Calculated properties

Q: What does r2SCAN give for VFePt2 intermetallic [P4/mmm]?
A: The enthalpy of formation is -0.54 eV per atom.

Task: estimate the rVV10 result for Ta2AgCu intermetallic [P4mm] (remark: doubtful: it includes the strain energy of another functional's geometry).
Answer: enthalpy of formation 0.25 eV per atom

Q: What does r2SCAN give for LaCuAgZn3 intermetallic [P-6m2]?
A: The ρλ along the worst axis is 12.7 ×10⁻¹⁶ Ω m².

Task: estimate the r²SCAN+rVV10 result for Ba2GeP2 [P21/c].
Answer: G-modulus 25.9 GPa, elastic modulus 64.5 GPa, Poisson's ratio 0.24, crystal density 4.62 g/cm^3, hydrostatic bulk modulus 41.8 GPa and universal anisotropy index A^U 0.73

Q: What does r2SCAN give for BaIrZn3 intermetallic [Imma]?
A: The ħω_p is 3.42 eV, the root-mean-square Fermi velocity is 5.27 ×10⁵ m/s, the bulk resistivity × electron mean free path is 24.0 ×10⁻¹⁶ Ω m², the ħω_p,min is 2.99 eV, the maximum plasma energy ħω_p is 4.01 eV and the ρλ product along the best axis is 17.5 ×10⁻¹⁶ Ω m².

Q: What does r²SCAN+rVV10 give for monolayer PtS2 on HfN(100) (remark: the sheet didn't stay whole)?
A: The Wad (unrelaxed) is 2.66 J/m2, the height of the monolayer above the substrate surface is 2.54 angstrom, the work function Φ of the contact is 2.25 eV and the E_vac(with sheet) − E_vac(without sheet) is 2.93 eV.

Q: What does r²SCAN+rVV10 and r²SCAN give for AgZnGaTe3 (silver zinc gallium telluride) [Cm] (remark: signs depend on the cell's orientation)?
A: The piezoelectric matrix element e11 (stress-charge form) is 0.00 C/m2, the piezoelectric matrix element e12 (stress-charge form) is -0.04 C/m2, the piezoelectric matrix element e13 (stress-charge form) is 0.01 C/m2, the piezoelectric matrix element e15 (stress-charge form) is 0.02 C/m2, the piezoelectric matrix element e24 (stress-charge form) is 0.07 C/m2 and the piezoelectric matrix element e26 (stress-charge form) is -0.07 C/m2.

Task: estimate the r²SCAN+rVV10 result for LiVMoO6 [P21/m].
Answer: magnetic moment 0.00 μ_B/atom

Q: What does r²SCAN+rVV10 and r²SCAN give for lecontite (NH4NaSO4·2H2O)?
A: The max. energy harvesting FoM is 0.02 GPa.

Q: What does r²SCAN+rVV10 give for monolayer InSe on CoSi2(111)?
A: The Wad (unrelaxed) is 0.326 J/m2, the height of the monolayer above the substrate surface is 3.024 angstrom, the work function Φ of the contact is 5.109 eV and the E_vac(with sheet) − E_vac(without sheet) is -0.373 eV.

Task: estimate the r2SCAN result for KLiMgO2 [C2/m].
Answer: volume 12.9 Å³/atom

Task: estimate the HSE06 result for Ba3Al2O6 (barium aluminum oxide) [I4/mmm].
Answer: calculated band gap Eg 3.07 eV

Task: estimate the r2SCAN result for Ca4MgZn5 [P4/mmm].
Answer: density of states at the Fermi level 0.57 per eV per atom

Task: estimate the r2SCAN result for NbMoRhIr [Pmmm].
Answer: Mo NQCC (absolute value) 0.715 MHz, Vzz(Rh) 2.54 ×10²¹ V/m² and asymmetry parameter of the electric field gradient at Rh 0.58

Task: estimate the r2SCAN result for MgHfZnGa intermetallic [Pmmm].
Answer: volume 17.3 Å³/atom

Q: What does r²SCAN with HSE06 band edges give for Si substituting for Al (Si_Al) in GaAlN2 (gallium aluminum nitride) [Pmc21] (under the most favorable growth conditions for the defect)?
A: The ΔHf (EF = E_VBM + Eg/2) is -0.37 eV.

Task: estimate the r2SCAN result for the (110) A15 V3Ga surface (terminated by 2 Ga over 2 V).
Answer: WF 4.71 eV

Task: estimate the r2SCAN result for Sc4N3 (scandium nitride) [Pm-3m].
Answer: enthalpy of formation -1.80 eV per atom

Q: What does r²SCAN+rVV10 give for Tl3U3NpS8 [R-3m]?
A: The enthalpy of formation is -1.46 eV per atom.

Task: estimate the rev-vdW-DF2 result for Mo3S2Te4 [P3m1] (on the lattice of Sn3S2Te4).
Answer: density of states within about 0.2 eV of the Fermi energy 0.773 states/eV per atom, spin polarization near EF 36.87 % and maximum local spin moment 1.783 μ_B

Task: estimate the r²SCAN with HSE06 band edges result for As on Te's site in Ba3Te2O9 [P63/mmc] (remark: further charges may be stable).
Answer: zero-phonon line for electron capture in charge state 0 2.95 eV, lattice relaxation energy for electron capture by the 0 charge state 1.30 eV, mean phonon energy ħω for electron capture at q = 0 50 meV, HR factor S, lower limit (e⁻ capture, charge state 0) 26.0, classical NMP barrier (e⁻ capture, initial charge state 0) 0.52 eV and photoluminescence peak energy for radiative recombination of a conduction-band electron with the defect in charge state 0 1.65 eV

Q: What does r2SCAN give for chalcopyrite CuBSe2 [I-42d]?
A: The magnetic moment is 0.00 μ_B/atom.

Task: estimate the r2SCAN result for CaB5O7F3 [Cmc21] (remark: signs depend on the cell's orientation).
Answer: electro-optical coefficient r51 1.43 pm/V, electro-optical coefficient r13 1.20 pm/V, electro-optical coefficient r33 -0.74 pm/V, electro-optical coefficient r42 -0.33 pm/V and electro-optical coefficient r23 -0.08 pm/V

Q: What does r2SCAN give for BaSrAgGe3 (barium strontium silver germanide) [Fmmm]?
A: The unscreened free-electron (Drude) plasma energy is 1.48 eV, the minimum unscreened ħω_p over polarizations is 1.18 eV, the lowest plasmon excitation energy is 11.66 eV, the solar-weighted absorptance of an optically thick sample is 57 %, the daylight transmission at 10 nm thickness is 29 % and the bandwidth of hyperbolic dispersion is 0.00 eV.

Q: What does r2SCAN give for BiVSe2 [C2]?
A: The elastic stiffness constant C44 is 29.9 GPa, the elastic stiffness constant C55 is 10.0 GPa, the elastic stiffness constant C66 is 6.6 GPa, the elastic stiffness constant C15 is 17.5 GPa, the elastic stiffness constant C25 is -0.1 GPa and the elastic stiffness constant C35 is -1.0 GPa.

Task: estimate the r2SCAN result for Mo2WPt6Cu2Ni [Amm2].
Answer: crystal density 16.84 g/cm^3, average nearest-neighbor distance ⟨dNN⟩ 2.675 angstrom, a-axis length 7.502 angstrom, lattice parameter b 3.896 angstrom, lattice parameter c 11.69 angstrom and mean Cu–neighbor distance (12 nearest neighbors) 2.697 angstrom

Task: estimate the HSE06 result for tetragonal Bi2Pd.
Answer: frequency of the lowest Γ-point optical mode (negative values denote imaginary frequencies) 37.01 cm^-1

Task: estimate the r2SCAN result for Rh2PdZn3 intermetallic [Cmmm].
Answer: color coordinate L* 78, CIELAB a* 0.00, CIE b* 1 and chroma (C*ab) 1

Q: What does r2SCAN give for ZnInPS [R3m]?
A: The ordinary refractive index is 2.721 and the refractive index nc (E ∥ c) is 2.665.

Q: What does LAK give for half-Heusler GdPdBi (remark: in its own antiferromagnetic order)?
A: The magnetic moment is 0.00 μ_B/atom.

Task: estimate the r²SCAN with HSE06 band edges result for Ag vacancy in Ag2BeGeSe4 [I-4] (site 2a at 0 0 0, in the growth that favours it most).
Answer: E_f(q = 0, EF = E_VBM) 0.84 eV and E_f(q = -1, EF = E_VBM) 0.90 eV

Task: estimate the PBEsol result for TiSi2C3 [P3m1].
Answer: frequency of the lowest Γ-point optical mode (negative values denote imaginary frequencies) 54.91 cm^-1